Computed values

Q: What does r2SCAN give for ZnIn2SnO6 (R3) (remark: without LO-TO splitting)?
A: The highest optical phonon frequency at Γ is 635 1/cm.

Q: What does PBEsol give for TiPdPb (F-43m) (remark: without LO-TO splitting)?
A: The highest optical phonon frequency at Γ is 203 1/cm.

Q: What does r2SCAN give for BaLaAgO3 (P21/m) (remark: without LO-TO splitting)?
A: The highest optical phonon frequency at Γ is 559 1/cm.

Q: What does PBEsol give for ZnAlBO4 (I-4) (remark: without LO-TO splitting)?
A: The highest optical phonon frequency at Γ is 935 1/cm.

Task: estimate the r2SCAN result for BiInO3 (R-3) (remark: without LO-TO splitting).
Answer: highest optical phonon frequency at Γ 549 1/cm

Task: estimate the PBEsol result for Sn2Ge3C (P3m1) (+1.2% biaxial strain in the (10-10) plane) (remark: without LO-TO splitting).
Answer: highest optical phonon frequency at Γ 570 1/cm

Q: What does PBEsol give for PbHgSTe (Pmm2) (remark: doubtful: it relaxed to a cell whose proportions differ from the given one's by over 8%; without LO-TO splitting)?
A: The highest optical phonon frequency at Γ is 223 1/cm.

Q: What does HSE06 give for RhCo2Pt2Al5 (P4/mmm) (remark: doubtful; without LO-TO splitting)?
A: The highest optical phonon frequency at Γ is 396 1/cm.

Task: estimate the PET-OMat-S (machine-learned potential) result for TiPd6In (P4/mmm) (remark: without LO-TO splitting).
Answer: highest optical phonon frequency at Γ 209 1/cm

Q: What does PET-OMAD-S (machine-learned potential) give for CrB-type VB (Cmcm) (uniaxially strained by -2.4% along [010], zero transverse strain) (remark: without LO-TO splitting)?
A: The highest optical phonon frequency at Γ is 790 1/cm.

Q: What does r2SCAN give for Cu2MnTe2 (F-43m) (remark: without LO-TO splitting)?
A: The highest optical phonon frequency at Γ is 197 1/cm.

Task: estimate the r²SCAN+rVV10 result for Cu2HgI4 (P-42m) (remark: without LO-TO splitting).
Answer: highest optical phonon frequency at Γ 143 1/cm

Q: What does r²SCAN+rVV10 give for CsLaS2 (R-3m) (remark: without LO-TO splitting)?
A: The highest optical phonon frequency at Γ is 247 1/cm.

Task: estimate the PBEsol result for VCr2AlB4 (Pmmm) (remark: without LO-TO splitting).
Answer: highest optical phonon frequency at Γ 917 1/cm

Task: estimate the PBEsol result for KLa5Ti5O18 (R3) (remark: without LO-TO splitting).
Answer: highest optical phonon frequency at Γ 797 1/cm

Task: estimate the r2SCAN result for Cs2TlTaO4 (Imm2) (remark: has imaginary modes; without LO-TO splitting).
Answer: highest optical phonon frequency at Γ 853 1/cm

Task: estimate the r²SCAN+D3(BJ) result for Sn2TiS2Se4 (P3m1) (remark: without LO-TO splitting).
Answer: highest optical phonon frequency at Γ 336 1/cm

Task: estimate the SevenNet-0 (machine-learned potential) result for Zr4InC2S (P-6m2) (remark: without LO-TO splitting).
Answer: highest optical phonon frequency at Γ 433 1/cm

Task: estimate the vdW-DF3-opt1 result for C4N6 (Cmce) (remark: without LO-TO splitting).
Answer: highest optical phonon frequency at Γ 2306 1/cm

Task: estimate the r²SCAN+D3 result for tetragonal Na3SbS4 (P-421c) (remark: without LO-TO splitting).
Answer: highest optical phonon frequency at Γ 396 1/cm

Q: What does r2SCAN give for AgAuCuSbTe4 (P222) (remark: without LO-TO splitting)?
A: The highest optical phonon frequency at Γ is 151 1/cm.

Task: estimate the PET-MAD-S 1.6 (machine-learned potential) result for TiTa2W3 (Amm2) (remark: without LO-TO splitting).
Answer: highest optical phonon frequency at Γ 230 1/cm

Task: estimate the r²SCAN+U result for LiMnVO4 (Cmcm) (remark: without LO-TO splitting).
Answer: highest optical phonon frequency at Γ 873 1/cm

Task: estimate the r2SCAN result for RbK2Gd(PO4)2 (P-3m1) (remark: has imaginary modes; without LO-TO splitting).
Answer: highest optical phonon frequency at Γ 1176 1/cm